Computed values

- TbHoO2Br2 in #99: r2SCAN+rVV10 shifted to the HSE06 gap refractive index at 589 nm (across c) 2.06, refractive index at 589 nm (along c) 1.96
- ZnGa2TeS3 in #1: r²SCAN (remark: signs depend on the cell's orientation) second-harmonic coefficient (d31) 3.22 pm/V, second-harmonic coefficient (d23) 3.08 pm/V, second-harmonic coefficient (d33) -2.82 pm/V, second-harmonic coefficient (d12) -0.48 pm/V
- CaLaPtGe2 in #12: r²SCAN calculated band gap 0.00 eV
- Pu2H2TeSe in #164: HSE calculated band gap 0.93 eV
- PdS2Cl6 in P-1: r2SCAN+rVV10 field gradient Vzz (S) -29.7 ×10²¹ V/m², field gradient's asymmetry (S) 0.39, quadrupole coupling size (S) 49.8 MHz, highest NQR line (S) 25.5 MHz
- BiGa2Al3As6 in #156, same cell size and shape as InGa2Al3As6: GFN1-xTB (tight binding) lowest optical phonon at the zone centre (negative if imaginary) -35.74 cm⁻¹
- Be in P63/mmc: revPBE (remark: the same as without the splitting, since it has no polar mode) highest phonon at Γ with LO-TO splitting 679 cm⁻¹
- ordered In0.5Ga1.5Sn in #65: r²SCAN absorption of a small sphere in water (400 to 700 nm) 3.3 μm²/μm³, absorption of a small sphere in water (700 to 1350 nm) 0.91 μm²/μm³
- antifluorite Li2O, Ru substitutional on Li, on 1 of 32 sublattice sites: Hartree-Fock net spin moment of the cell 3 μB, largest spin moment on one atom 2.532 μB
- Cs2KSb2 in #15: r2SCAN+rVV10 nearest neighbours (Sb–Sb) 2.78 Å, nearest neighbours (K–Sb) 3.60 Å, nearest neighbours (Cs–Sb) 3.91 Å
- Pd3AuZn in #15: PET-OMat-S (machine-learned potential) volume 15.6 Å³ per atom
- pyroxene CaZnGe2O6, Li substitutional on Ca: r2SCAN with HSE06 band edges (remark: further charges may be stable) unpaired electrons (charge 0) 1, unpaired electrons (charge -1) 0.00
- K2NiF4-type Sr2TiO4: r²SCAN gap slope with pressure 13.6 meV/GPa, calculated gap slope with log volume -1.89 eV, calculated least direct gap slope with log volume -0.90 eV, hydrostatic bulk modulus 139 GPa
- Ba2CuNiGe6 in #38: r²SCAN density 6.666 g/cm³, mean distance to the nearest neighbour 2.634 Å, lattice constant a 6.404 Å, lattice constant b 6.374 Å, lattice constant c 10.16 Å, mean distance from the Ni site to its 5 nearest neighbours 2.428 Å
- MnGaCr4S8 in #216, 600 K: r²SCAN frequency below which heat is carried (50%) 60 cm-1, frequency below which heat is carried (90%) 151 cm-1
- V4Mo2C5 in #12, spin-orbit: if heavy: r2SCAN with the coupling to phonons Sommerfeld coefficient γ in r2SCAN, with any correction for spin-orbit coupling 20.27 mJ/(mol K²)